Computed values

| Compound | Space group | Method | Result |
|---|---|---|---|
| ZrHf4Co | P4/mmm | SevenNet-l3i5 (machine-learned potential) | volume of the unit cell (6 atoms) 120.6 Å³ |
| In3GaP4 | Pm | MACE-MPA-0+D3(BJ) (machine-learned potential) | conventional cell volume 195.5 Å³; number of formula units Z 1; volume per atom 24.43 Å³ |